| compound | space group | case | functional | remark | result |
|---|---|---|---|---|---|
| Sc4Sb2AsTe | Cmmm | - | DFT (PBEsol) | - | V/N 23 A^3/atom |
| CuLaSbO(103) surface | P4/nmm, No. 129 | - | r2SCAN+rVV10 | - | surface energy σ 0.9 J m⁻² |
| GeP | R-3m | - | r2SCAN+rVV10 | - | vibrational Helmholtz energy A$_{vib}$ at 50 K 44 meV atom⁻¹; vibrational Helmholtz energy A$_{vib}$ at 100 K 41 meV atom⁻¹; vibrational Helmholtz energy A$_{vib}$ at 200 K 27 meV atom⁻¹; vibrational Helmholtz energy A$_{vib}$ at 298 K 3 meV atom⁻¹; vibrational Helmholtz energy A$_{vib}$ at 600 K -111 meV atom⁻¹; vibrational Helmholtz energy A$_{vib}$ at 1000 K -320 meV atom⁻¹ |
| Co2Pd4Ni5 | C2/m | - | DFT (r2SCAN) | - | net magnetization 0.8 Bohr magnetons per atom |
| Cu$_{3}$Na$_{2}$Ge$_{4}$O$_{12}$ | P$\bar{1}$, No. 2 | - | r2SCAN+U | - | O 2p orbital occupancy per atom 5.1; occupied O 2p band centre relative to the VBM -2.96 eV |
| Y$_{4}$SnGe$_{2}$ (yttrium tin germanide) | I$\bar{4}$2d, No. 122 | - | DFT (r2SCAN) | - | DOS(E$_{F}$) 0.084 per eV per atom |
| intermetallic HoMgIn(0001) surface | P$\bar{6}$2m, No. 189 | Ho$_{3}$In termination above Mg$_{3}$In$_{2}$ | DFT (r2SCAN) | - | work function 3.6 eV |
| SnZrO$_{3}$ (tin zirconium oxide) | P4mm, No. 99 | - | DFT (r2SCAN) | - | formation energy per atom -2.6 eV atom⁻¹ |
| LaNiPdSbAs | P4/nmm | - | DFT (r2SCAN) | - | 450 nm reflectance 44 %; 550 nm reflectance 45 %; 633 nm reflectance 46 %; 650 nm reflectance 47 % |
| dolomite-type BaTiB$_{2}$O$_{6}$ | R$\bar{3}$, No. 148 | substitutional Be on the B site (BeB) | r2SCAN with HSE06 band edges | further charges may be stable; The perfect crystal gains by a distortion that a defect or a carrier set off in another calculation, so it is probably unstable at 0 K, and these numbers are for the undistorted form | PL band width W(300 K) for electron capture by the 0 state 0.77 eV |
| wurtzite BeO | P63mc | B on Be's site next to B on Be's site | DFT (r2SCAN) | B_Be–B_Be(-6) has rearranged away from the named sites; some electrons of B_Be–B_Be(-6) may be the host's own; B_Be–B_Be(-6) may not be converged | association energy (positive if bound) for B$_{\mathrm{Be}}^{3-}$ + B$_{\mathrm{Be}}^{3-}$ ⇌ (B$_{\mathrm{Be}}$-B$_{\mathrm{Be}}$)$^{6-}$ 1.42 eV |
| TlYSeS | P63mc | - | r2SCAN+SOC | - | hole-band spin splitting 0.00 meV; α (VB spin splitting) 0.08 eV Å; spin-splitting energy ΔE (CB) 0.00 meV |
| ZrAl2 | P6/mmm | - | HISS | - | density of states N(E) averaged over approximately E$_{F}$ ± 0.2 eV 0.300 states/eV per atom |
| BaCa2MgRh | P4/mmm | - | DFT (r2SCAN) | - | ω$_{p}$ 3.34 eV; rms Fermi velocity ⟨v_F²⟩^(1/2) 4.35 ×10⁵ m/s; figure of merit ρ$_{0λ}$ 20.5 ×10⁻¹⁶ Ω m²; lowest free-carrier plasma energy 2.94 eV; maximum plasma energy ħω_p 4.01 eV; product of resistivity and electron mean free path along the most favourable axis 13.8 ×10⁻¹⁶ Ω m² |
| Hf5TaC6 | C2/m | (010) surface, 14.6 Å film | HSEsol | - | calculated E$_{gap}$ 0.0 eV |
| HfZrO4 | Pc | La on Hf's site next to Mg on Hf's site, an ordered alloy | DFT (r2SCAN) | the host may rearrange around Mg_Hf(+1); a lower state of Mg_Hf(+1) may be missing | association energy (positive if bound) for La$_{\mathrm{Hf}}^{1-}$ + Mg$_{\mathrm{Hf}}^{1+}$ ⇌ (La$_{\mathrm{Hf}}$-Mg$_{\mathrm{Hf}}$)$^{0}$ 1.36 eV |